Calculated properties

Within DFT (r2SCAN), orthorhombic Zn3PtBa4 (Pmm2, No. 25) is found to have a Ba 5p orbital occupancy per atom of 6.0, a centroid of the occupied Ba 5p PDOS (EF = 0) of -14.32 eV, a Pt 5d orbital occupancy per atom of 9.5, a centroid of the occupied Pt 5d PDOS (EF = 0) of -2.91 eV, a Zn 3d orbital occupancy per atom of 10 and a centroid of the occupied Zn 3d PDOS (EF = 0) of -7.33 eV.